First-principles data

1. NbW2B4 [Immm]: Meep, on r2SCAN wire-grid extinction ratio at 365 nm 24.7 dB, wire-grid transmittance at 365 nm 65 %